Calculated properties

Task: estimate the r²SCAN result for OsInGa2 (No. 113).
Answer: density 9.49 g/cm^3, energy relative to competing phases -2 meV per atom and cohesion energy 4.27 eV per atom

Q: What does r²SCAN+U+rVV10 give for MnH2F4 (No. 43)?
A: The density is 3.13 g/cm^3 and the energy relative to competing phases is 19 meV per atom.

Q: What does r²SCAN give for NaIrO3 (Cmcm)?
A: The density is 7.84 g/cm^3, the cohesion energy is 4.53 eV per atom and the density of states at the Fermi energy is 0.47 per eV per atom.

Task: estimate the r²SCAN result for anhydrous lithium hydroxide (LiOH) (No. 129).
Answer: density 1.51 g/cm^3 and cohesion energy 3.89 eV per atom
In the lab, it shows a density of 1.45 g/cm³ (298 K) and a cohesive energy of 1111.1 kJ/mol (298 K).